Simulation summary

Task: estimate the r2SCAN meta-GGA result for CaPd3Bi in Imma.
Answer: density of states at the Fermi energy including spin-orbit interaction 0.35 per eV per atom

Q: What does DFT-LDA give for TaNiCu4 in F-43m?
A: The N(E) within ~0.4 eV of EF is 0.492 states/eV per atom.

Task: estimate the r2SCAN meta-GGA result for Zr2Mo3Co in R-3m.
Answer: spin-wave bandwidth 171 meV

Task: estimate the r²SCAN+rVV10 result for SrAg2SnSe3S in P1 (remark: without LO-TO splitting).
Answer: top zone-centre optical mode 340 cm⁻¹

Q: What does r2SCAN meta-GGA give for Cu2MgSiSe2S2 in C2 (at 300 K)?
A: The cubic anharmonic force as a percentage of the harmonic force at classical thermal displacements is 20, the four-phonon share of heat-carrying phonon scattering in per cent is 12 and the coherences' conductivity κC as a percentage of total lattice thermal conductivity is 2.

Task: estimate the r2SCAN meta-GGA result for La9In3O2 in P-3m1.
Answer: shear modulus 27.4 GPa, modulus of elasticity 69.6 GPa, Poisson's ratio 0.27, D_calc 6.70 g/cm^3, bulk modulus under hydrostatic loading 50.9 GPa and universal anisotropy factor AU 0.04

Q: What does r2SCAN meta-GGA give for Sn3Ge in P-4m2?
A: The E_f is 0.04 eV per atom.

Task: estimate the r2SCAN meta-GGA result for strontium feldspar (SrAl2Si2O8) (at 300 kelvin).
Answer: heat-carrier mean free path (median) 1.9 nm, median group velocity vg of the heat carriers 2.1 km/s and median heat-carrier lifetime 1.0 ps

Task: estimate the r2SCAN meta-GGA result for RhRuO4 in P2_1/c.
Answer: B/G ratio 2.55, speed of sound (longitudinal) 7.58 km/s, shear wave velocity 3.85 km/s, average speed of sound 4.31 km/s, Debye temperature (ΘD) 588 K and κph,min 1.8 W m-1 K-1

Task: estimate the r²SCAN+rVV10 result for amorphous Si56Ge36Ca8 oxide (remark: a learned potential made the glass).
Answer: κ_min (Cahill-Pohl, 300 K) 0.88 W m-1 K-1, high-temperature limit of the Cahill-Pohl minimum thermal conductivity 0.97 W m-1 K-1, longitudinal sound velocity 4.78 km/s and shear wave speed 2.87 km/s

Q: What does r²SCAN+U give for LiInMo3O8 in P3m1?
A: The cv at 298 K is 0.431 J/(g K).

Task: estimate the r²SCAN+U result for LiPb2NiO6 in P1.
Answer: density-of-states mass of conduction electrons 0.33 mₑ, NC (300 K) 4.7e+18 cm^-3, energy of the next same-spin conduction band above the lowest conduction band 0.68 eV, opposite-spin CB edge relative to the overall CB minimum 0.01 eV, mh 2.4 mₑ and hole density-of-states effective mass 2.1 mₑ